Formula; Symmetry; Case; Method; Result
Fe6CoNi5; P4/mmm; point defect Ir_Co, 1 of 4 replaced; DFT-r2SCAN; "density of states N(E) averaged over approximately EF ± 0.4 eV 0.721 states/eV per atom; electron spin polarization in an energy window around EF -61.42 %; net magnetic moment of the simulation cell (spin only) 88.02 μB; maximum local spin moment 2.989 μB"
ZnAs2; P43212; point defect S_As, at (0.0, 0.98, 0.87) on the 8b Wyckoff position; DFT-HSE06; "trap level Et − Ev (+/0) 1.23 eV; trap depth Ec − Et (+/0) 0.50 eV; trap level Et − Ev (0/−) 1.51 eV; trap depth Ec − Et (0/−) 0.22 eV"